DFT results

Bi2SeS2 (R-3m) by r2SCAN+rVV10 => conventional cell volume (hexagonal axes) 407.2 Å³, number of formula units Z 3
C11H7N (P2_1) by r2SCAN+rVV10 => unit cell volume (Z = 2) 370.5 Å³
WMoN2 (Cm) by GGA-PBE => cell volume V 326.7 Å³, number of formula units Z 8, volume per atom 10.21 Å³
double perovskite Ba2CoWO6 by r2SCAN+D4 => volume of the conventional unit cell 528.4 Å³, number of atoms in the cell 40
hexagonal Mn3Ge by SevenNet-0 (machine-learned potential) => unit cell volume (8 atoms) 96.72 Å³, volume per atom 12.09 Å³
NaBaAlH6 (F-43m) by r²SCAN => unit cell volume 454.5 Å³, number of atoms in the cell 36
beta-silver(I) molybdate by PET-OMat-S (machine-learned potential) => unit cell volume 836.9 Å³, number of formula units Z 8, volume per atom 14.94 Å³
karrooite (MgTi2O5) (Cmcm) by r²SCAN => cell volume V (32 atoms) 351.7 Å³, volume per atom 10.99 Å³
AlBiS2 (P2/c) by MS-B86bl => conventional cell volume (Z = 2) 177.4 Å³
La2AgPaO6 (P6_3/mmc) by r²SCAN => volume of the conventional unit cell 327.4 Å³, number of formula units Z 2, volume per atom 16.37 Å³
Sr3CaPd8 (R3m) by r²SCAN => unit cell volume (hexagonal axes) 715.3 Å³, number of formula units Z 3
Pb2SeTe (P3m1) by GGA-PBEsol => unit cell volume 154.5 Å³, number of formula units Z 1
Au2CuPbS4 (I-42m) by PET-OMat-S (machine-learned potential) => volume of the conventional unit cell 371.8 Å³, number of formula units Z 2
Ti6Ga2P (P-62m) by r²SCAN => unit cell volume (9 atoms) 142.9 Å³
Mg4Cd4S4TeSe3 (I4/mmm) by r2SCAN+D3(BJ) => unit cell volume 670.2 Å³, number of atoms in the cell 32
In3GaN4 (R-3m) by PET-MAD-S 1.6 (machine-learned potential) => volume of the unit cell (hexagonal axes) 283.0 Å³, number of formula units Z 3, volume per atom 11.79 Å³
wurtzite-derived beryllium silicon nitride by PBEsol, at 300 K with vibrations, on the crystal relaxed again in that => cell volume V 135.0 Å³, number of formula units Z 4, volume per atom 8.440 Å³
TaMoN2Br2 (P-6m2) by PBE+D3(BJ) => volume of the conventional unit cell (Z = 1) 90.20 Å³
lutetium oxyselenide (P-3m1) by WC => volume of the unit cell (5 atoms) 79.79 Å³
barium hexafluoroiridate(IV) (R-3) by r²SCAN => cell volume (hexagonal axes, 24 atoms) 343.4 Å³
ScMg2Si2 (Pmc2_1) by r²SCAN => cell volume V 188.2 Å³, number of formula units Z 2, volume per atom 18.82 Å³
BaPdP (I41md) by MACE-MPA-0 (machine-learned potential) => cell volume 294.3 Å³, number of atoms in the cell 12, volume per atom 24.53 Å³
MgCdTe2 (R3m) by GGA-PBE => unit-cell volume (hexagonal axes, 12 atoms) 421.7 Å³
fergusonite lutetium niobate by r2SCAN+rVV10 => unit cell volume 283.0 Å³, number of formula units Z 4